Calculated properties

NaBBr4 in I4_1/a; r2SCAN+rVV10; net magnetization 0.0 Bohr magnetons per atom
Li2PbGeS4 in I-42m; r2SCANh; net magnetization 0.0 Bohr magnetons per atom
PtGe4S4 in I-4; DFT-r2SCAN; net magnetization 0.0 Bohr magnetons per atom
Hg4CsP3 in P4/mmm; r2SCAN+rVV10; net magnetization 0.0 Bohr magnetons per atom
CdCsSb in P-6m2; r2SCAN+rVV10; net magnetization 0.0 Bohr magnetons per atom
CdBa2B6O12 in R-3; DFT-r2SCAN; net magnetization 0.0 Bohr magnetons per atom
NiUSi in Pnma; DFT-r2SCAN; net magnetization 0.0 Bohr magnetons per atom
NaCs3O in P6_3/mmc; r2SCAN+rVV10; net magnetization 0.0 Bohr magnetons per atom
BiRuNb in P4mm; r2SCAN+rVV10 (remark: the magnetic order is undecided); net magnetization 0.0 Bohr magnetons per atom
Y(NH2)3 in P-1; r2SCAN+D3; net magnetization 0.0 Bohr magnetons per atom
Li2Sr2W3O12 in P1; DFT-HSE06; net magnetization 0.0 Bohr magnetons per atom
chalcopyrite AlAgTe2; DFT-r2SCAN; net magnetization 0.0 Bohr magnetons per atom
Na2CaCl4 in I-42d; r2SCAN+rVV10; net magnetization 0.0 Bohr magnetons per atom
Rh3Mg3Gd in R3c; DFT-PBE; net magnetization 0.0 Bohr magnetons per atom
AlZnMgLi in F-43m; DFT-PBEsol; net magnetization 0.0 Bohr magnetons per atom
V2Pb3O8 in C2; DFT-PBE; net magnetization 0.0 Bohr magnetons per atom
HgPd2Te in Fm-3m; r2SCAN+rVV10; net magnetization 0.0 Bohr magnetons per atom
Cd2SiS4 in I-4; DFT-r2SCAN; net magnetization 0.0 Bohr magnetons per atom
AlLiO2 in P-3m1; DFT-r2SCAN; net magnetization 0.0 Bohr magnetons per atom
Ni2Ti4As3 in Amm2; DFT-r2SCAN; net magnetization 0.0 Bohr magnetons per atom
BiOI in C2/m; r2SCAN+D4; net magnetization 0.0 Bohr magnetons per atom
Ag4KF4 in Cmmm; DFT-PBE; net magnetization 0.0 Bohr magnetons per atom
Be2KCN3 in Cmcm; r2SCAN+rVV10; net magnetization 0.0 Bohr magnetons per atom
Th2GaN2 in P4/nmm; r2SCAN+rVV10; net magnetization 0.0 Bohr magnetons per atom
Th2K2P3F in P-6m2; DFT-r2SCAN; net magnetization 0.0 Bohr magnetons per atom
HgBaO2 in P-31m; DFT-r2SCAN; net magnetization 0.0 Bohr magnetons per atom
Al3Cd3Nb3Zr5 in Pmm2; DFT-r2SCAN; net magnetization 0.0 Bohr magnetons per atom
B2 NiMn in Pm-3m, (110) surface, 4.1 Å film; vdW-DF2; net magnetization 2.2 Bohr magnetons per atom
corundum-type Ti2O3 in R-3c; DFT-PBEsol; net magnetization 0.0 Bohr magnetons per atom
WS2 in Pm; DFT-PBE; net magnetization 0.0 Bohr magnetons per atom
BiCl3 in P6_3/m; DFT-r2SCAN; net magnetization 0.0 Bohr magnetons per atom
Fe3Sr3O8 in Cm; DFT-r2SCAN; net magnetization 0.3 Bohr magnetons per atom